At the r2SCAN level, Ta₂Ni (space group #69) shows a hull distance of 160 meV per atom, a cohesive energy of 6.95 eV/atom, a DOS at EF of 0.82 per eV per atom, an unrenormalized Sommerfeld coefficient γ0 of 5.82 mJ/(mol K²), a mass per unit volume of 15.12 g/cm³ and a formation energy per atom including spin-orbit coupling of -0.095 eV/atom.
According to r2SCAN, BaSrPdF₆ (space group #41) has a phonon entropy Sph(50 K) of 27.9 J/(mol K), a phonon entropy Sph(100 K) of 86.4 J/(mol K), a phonon entropy Sph(200 K) of 189.9 J/(mol K), a phonon entropy Sph(298 K) of 265.5 J/(mol K), a phonon entropy Sph(600 K) of 412.2 J/(mol K) and a phonon entropy Sph(1000 K) of 524.7 J/(mol K).
At the PBEsol+DMFT level, VCu2Ge (space group I4/mmm) (-1% uniaxial strain along [110]) shows a Sommerfeld coefficient of 15.636 mJ/(mol K²).
According to r2SCAN+rVV10, Rb₃Cu₂HgCl₉ (space group #164) has a hull distance of 28 meV per atom, a cohesive energy of 2.98 eV/atom, a DOS at EF of 0.15 per eV per atom, an unrenormalized Sommerfeld coefficient γ0 of 5.2 mJ/(mol K²), a mass per unit volume of 4.11 g/cm³ and a formation energy per atom including spin-orbit coupling of -1.430 eV/atom.
According to r2SCAN, V₂P₅ (space group #62) has a hull distance of 63 meV per atom, a cohesive energy of 4.27 eV/atom, a DOS at EF of 0.39 per eV per atom, an unrenormalized Sommerfeld coefficient γ0 of 6.51 mJ/(mol K²) and a mass per unit volume of 4.37 g/cm³.
At the r2SCAN+rVV10 level, amorphous B56H44 at 1.771 g/cm³ (remark: a learned potential made the glass; the glass is under strong stress) shows a S_vib at T = 300 K of 0.611 k_B per atom and a phonon zero-point energy of 192 meV per atom.
At the r2SCAN level, Cu3Mg2SbO6 (space group R-3c) shows a phonon entropy Sph(50 K) of 20 J/(mol K), a phonon entropy Sph(100 K) of 66 J/(mol K), a phonon entropy Sph(200 K) of 160 J/(mol K), a phonon entropy Sph(298 K) of 241 J/(mol K), a phonon entropy Sph(600 K) of 420 J/(mol K) and a phonon entropy Sph(1000 K) of 565 J/(mol K).
According to PBEsol+DMFT, Co₄AgTi₅ (space group #123) has a Sommerfeld coefficient of 49.95 mJ/(mol K²).
According to r2SCAN, Ca₅VN₅ (space group #57) has a phonon entropy Sph(50 K) of 9 J/(mol K), a phonon entropy Sph(100 K) of 46 J/(mol K), a phonon entropy Sph(200 K) of 140 J/(mol K), a phonon entropy Sph(298 K) of 219 J/(mol K), a phonon entropy Sph(600 K) of 387 J/(mol K) and a phonon entropy Sph(1000 K) of 521 J/(mol K).
According to r2SCAN, Rh₃Ir (space group #65) has a hull distance of 6 meV per atom, a cohesive energy of 5.88 eV/atom, a DOS at EF of 1.16 per eV per atom, an unrenormalized Sommerfeld coefficient γ0 of 10.96 mJ/(mol K²), a mass per unit volume of 15.04 g/cm³ and a formation energy per atom including spin-orbit coupling of -0.023 eV/atom.
According to r2SCAN, Ti₃WRh₂ (space group #123) has a hull distance of 27 meV per atom, a cohesive energy of 6.08 eV/atom, a DOS at EF of 0.59 per eV per atom, an unrenormalized Sommerfeld coefficient γ0 of 8.28 mJ/(mol K²), a mass per unit volume of 9.77 g/cm³ and a formation energy per atom including spin-orbit coupling of -0.589 eV/atom.
According to r2SCAN, Ba2RhAg2 (space group C2/m) has a hull distance of 75 meV per atom, a cohesive energy of 3.24 eV/atom, a DOS at EF of 0.48 per eV per atom, an unrenormalized Sommerfeld coefficient γ0 of 5.65 mJ/(mol K²) and a mass per unit volume of 6.73 g/cm³.
At the r2SCAN level, SrPdZn (space group #62) shows a hull distance of 0.0 meV per atom, a cohesive energy of 3.02 eV/atom, a DOS at EF of 0.37 per eV per atom, an unrenormalized Sommerfeld coefficient γ0 of 2.64 mJ/(mol K²) and a mass per unit volume of 6.46 g/cm³.
At the r2SCAN+rVV10 level, YbAgBi (space group P63mc) shows a hull distance of 16 meV per atom, a cohesive energy of 3.26 eV/atom, a DOS at EF of 0.18 per eV per atom, an unrenormalized Sommerfeld coefficient γ0 of 1.26 mJ/(mol K²), a mass per unit volume of 10.66 g/cm³ and a formation energy per atom including spin-orbit coupling of -0.568 eV/atom.
At the r2SCAN+rVV10 level, a-IGZO (In:Zn:Ga = 47:30:23) (remark: a learned potential made the glass) shows a S_vib at T = 300 K of 2.66 k_B per atom and a phonon zero-point energy of 61.6 meV per atom.
At the r2SCAN+rVV10 level, Ge₃Sb₂O₉ (space group #176) shows a phonon entropy Sph(50 K) of 38 J/(mol K), a phonon entropy Sph(100 K) of 101 J/(mol K), a phonon entropy Sph(200 K) of 218 J/(mol K), a phonon entropy Sph(298 K) of 312 J/(mol K), a phonon entropy Sph(600 K) of 515 J/(mol K) and a phonon entropy Sph(1000 K) of 683 J/(mol K).